Computed values

formula & space group & system & functional & result \\
\hline
Zr2Ru5ZnB2 & P4/mbm & - & r²SCAN & interband ε2 (0.5 eV) 58; interband ε2 (0.75 eV) 36; interband ε2 (1 eV) 33; interband ε2 (1.25 eV) 30; interband ε2 (1.5 eV) 24; interband ε2 (2 eV) 19 \\
RbLiNd2Mo4O16 & C2/c & - & r²SCAN & energy of formation -2.61 eV/atom \\
KHCl2 & P21/m & - & HSE06+BSE & binding energy of the lowest direct exciton 1.645 eV; energy of the lowest bright exciton 5.115 eV; refractive index at 589 nm with excitons 1.710 \\
MgHfO3 & R-3 & - & MACE-MPA-0 (machine-learned potential) & energy of formation -3.33 eV/atom \\
NbSe2H & R3m & - & SCAN+rVV10 & theoretical band gap 1.55 eV \\
Ag3Ni2RhO6 & C2/m & - & HSE06 & theoretical gap of one spin 2.42 eV \\
C12H8FeN4S2 & C2/c & - & r2SCAN+rVV10 & electron mass (along b) 0.81 m_e; electron mass (at 11° from c) 2.5 m_e; electron mass (at 11° from the normal to the bc plane) 9.8 m_e \\
Ti4AuIn3 & P4/mmm & - & r²SCAN & volume 18.5 Å³/atom \\
Cu3VSe4(100) deposited on t-HfO2(001) & - & - & r2SCAN+rVV10 & shortest distance across 1.89 Å \\
BiCuF6 & C2/m & - & r2SCAN+rVV10 shifted to the HSE06 gap & onset of direct absorption at 1 per μm 3.07 eV; theoretical onset above band gap 0.10 eV; onset of direct absorption at 10 per μm 3.17 eV; direct absorption at 589 nm 0.00 per μm; efficiency of an ideal solar cell 0.5 μm thick by direct absorption 3.6 % \\
IrPt2Al2 & P-3m1 & at 20 GPa & WC & density of states within about 0.2 eV of the Fermi level 0.215 states/eV per atom \\
CaMg(PO4)F & C2/c & - & r²SCAN & elastic constant (C11) 193 GPa; elastic constant (C12) 57.2 GPa; elastic constant (C13) 47.6 GPa; elastic constant (C22) 256 GPa; elastic constant (C23) 69.9 GPa; elastic constant (C33) 151 GPa \\
Tl2AlF5(100) surface & Cmcm & top layer half a plane of Tl, then F, from the bulk band edges & r²SCAN & surface ionization energy 6.29 eV \\
Rb2MgTiS4 & I-4 & - & r2SCAN+rVV10 & field gradient Vzz (Mg) 1.66 ×10²¹ V/m²; field gradient's asymmetry (Mg) 0.00; quadrupole coupling size (Mg) 8.01 MHz; highest NQR line (Mg) 2.40 MHz; field gradient Vzz (Ti) 2.53 ×10²¹ V/m²; field gradient's asymmetry (Ti) 0.00 \\
HfSn2S4(101) surface & Pnma & - & r²SCAN & surface energy 0.19 J/m2 \\
WHfTaC3 & Imm2 & - & GGA-PBEsol & theoretical band gap 0.00 eV \\